Computed values

BaSbSe2F [P-1] was studied in r2SCAN+rVV10, where its electron effective mass along b equals 0.21 m_e, its a-axis electron effective mass equals 1.0 m_e and its conduction-band effective mass normal to the (001) plane equals 37 m_e.
SbAsO4 [P21/m] was studied in r2SCAN+rVV10, where its electron effective mass along b equals 0.58 m_e, its electron effective mass in a direction tilted 18 degrees from the c axis equals 1.1 m_e and its effective mass of electrons at an angle of 18° to the normal of the (100) plane equals 1.9 m_e.
TlNiAsBr6 [P312] was studied in r2SCAN+U+rVV10, where its effective mass of electrons in the (001) plane equals 9.8 m_e.
Within r2SCAN+rVV10, CaTe [P63/mmc] is found to have an effective mass of electrons in the (001) plane of 0.36 m_e and an electron effective mass me* along the c direction of 0.76 m_e.